DFT results

Hf$_3$ZrO$_8$ [I$\bar{4}$2m, no. 121] was studied in PBEsol+U, where its volume of the conventional unit cell equals 263.7 Å³ and its number of formula units Z equals 2. Within HSE06 hybrid DFT, In$_5$Al$_2$AsSb$_6$ [R3m, no. 160] is found to have a unit cell volume (hexagonal axes, Z = 3) of 1360 Å³. ordered Cd$_{0.4}$Zn$_{0.6}$S$_{0.8}$Se$_{0.2}$ [I$\bar{4}$m2, no. 119] was studied in PET-MAD-S 1.6 (machine-learned potential), where its conventional cell volume equals 446.5 Å³ and its number of atoms in the cell equals 20. RDP (RbH$_2$PO$_4$) [I$\bar{4}$2d, no. 122] was studied in rev-vdW-DF2, where its unit cell volume equals 415.4 Å³ and its number of atoms in the cell equals 32. AcBr$_2$I [Cmcm, no. 63] was studied in r2SCAN meta-GGA, where its cell volume V (16 atoms) equals 558.4 Å³ and its volume per atom equals 34.90 Å³. LuLaN$_2$ [R$\bar{3}$m, no. 166] was studied in SevenNet-l3i5 (machine-learned potential), where its cell volume (hexagonal axes, 12 atoms) equals 190.9 Å³. Cu$_2$CdSiTe$_4$ [Ama2, no. 40] was studied in GGA-PBEsol, where its unit-cell volume equals 877.1 Å³ and its number of atoms in the cell equals 32. poitevinite (CuSO$_4$·H$_2$O) was studied in r2SCAN+U+rVV10, where its volume of the conventional unit cell (18 atoms) equals 171.9 Å³. Within r2SCAN+rVV10, YSc$_2$AlO$_6$ [R3, no. 146] is found to have a conventional cell volume (hexagonal axes, 30 atoms) of 342.6 Å³. Mg2Si [Fm-3m] was studied in GGA-PBE, where its unit cell volume equals 257.2 Å³ and its number of atoms in the cell equals 12. Within GGA-PBEsol, Ga6PAs5 [R3] is found to have a unit cell volume (hexagonal axes, 36 atoms) of 799.1 Å³. Within r2SCAN meta-GGA, Pd [Fm-3m] is found to have a conventional cell volume of 59.87 Å³ and a number of atoms in the cell of 4. Within GGA-PBEsol, cristobalite-type GeO$_2$ [P4$_1$2$_1$2, no. 92] (remark: doubtful) is found to have a unit cell volume of 178.2 Å³, a number of formula units Z of 4 and a volume per atom of 14.85 Å³. Within vdW-DF3-opt2, 1T-TiS$_2$ is found to have a conventional cell volume (Z = 1) of 55.74 Å³ and a volume per atom of 18.58 Å³. Pb$_3$Ti$_2$SnO$_9$ [P4/mmm, no. 123] was studied in r2SCAN meta-GGA, where its volume of the conventional unit cell equals 190.5 Å³, its number of atoms in the cell equals 15 and its volume per atom equals 12.70 Å³. VNi$_2$Si [Fm$\bar{3}$m, no. 225] was studied in SevenNet-l3i5 (machine-learned potential), where its unit cell volume (Z = 4) equals 185.4 Å³ and its volume per atom equals 11.59 Å³. Within DFT-LDA, W$_3$Hf$_4$MoSi$_8$ [Pm, no. 6] is found to have a unit-cell volume of 240.3 Å³, a number of formula units Z of 1 and a volume per atom of 15.02 Å³. Within GGA-PBEsol, InGa$_5$PAs$_5$ [P3m1, no. 156] is found to have a unit cell volume of 277.0 Å³ and a number of formula units Z of 1. Within GGA-PBE, LaY [P$\bar{6}$m2, no. 187] is found to have a cell volume V (2 atoms) of 70.41 Å³. Within r2SCAN meta-GGA, Y5Cu4Au [P4/mmm] is found to have a conventional cell volume (Z = 1) of 212.6 Å³ and a volume per atom of 21.26 Å³. Within GGA-PBEsol, CuAu-I-type GaSb$_{0.5}$As$_{0.5}$ is found to have a cell volume of 102.2 Å³ and a number of atoms in the cell of 4. triclinic CuWO$_4$ was studied in r2SCAN meta-GGA, where its unit cell volume (Z = 2) equals 133.6 Å³. C$_7$H$_6$FN$_3$O$_4$S$_2$ [P1, no. 1] was studied in rVV10 (remark: doubtful: the cell isn't fully relaxed), where its unit cell volume equals 254.5 Å³ and its number of formula units Z equals 1. Within HSE06 hybrid DFT, Ba$_3$W$_2$N$_6$ [I4/mmm, no. 139] is found to have a conventional cell volume (22 atoms) of 363.2 Å³. Ge$_2$C [P3m1, no. 156] was studied in GGA-PBE, where its cell volume equals 92.54 Å³, its number of atoms in the cell equals 6 and its volume per atom equals 15.42 Å³. ordered ZnGe$_{0.5}$Si$_{0.5}$Sb$_{1.5}$P$_{0.5}$ [P1, no. 1] was studied in r2SCAN meta-GGA, where its unit-cell volume (8 atoms) equals 204.4 Å³ and its volume per atom equals 25.55 Å³. Within r2SCAN+D3(BJ)-ATM, MgSiS$_3$ [R$\bar{3}$, no. 148] is found to have a cell volume (hexagonal axes) of 527.9 Å³, a number of formula units Z of 6 and a volume per atom of 17.60 Å³. La$_3$FeC$_3$ [Cmcm, no. 63] was studied in r2SCAN meta-GGA, where its volume of the unit cell (28 atoms) equals 520.8 Å³. Hf$_3$MnO [Pm$\bar{3}$m, no. 221] was studied in r2SCAN meta-GGA (remark: doubtful), where its conventional cell volume equals 84.20 Å³, its number of atoms in the cell equals 5 and its volume per atom equals 16.84 Å³. Within PBEsol+D3, wurtzite AlN [P6$_3$mc, no. 186] is found to have a unit cell volume of 41.64 Å³ and a number of formula units Z of 2. Within HISS, ZnAl$_4$Sb$_4$S [R3m, no. 160] is found to have a unit cell volume (hexagonal axes) of 819.9 Å³ and a number of formula units Z of 3. PuFe$_2$GeC [Cmcm, no. 63] was studied in r2SCAN meta-GGA, where its conventional cell volume equals 287.8 Å³, its number of atoms in the cell equals 20 and its volume per atom equals 14.39 Å³.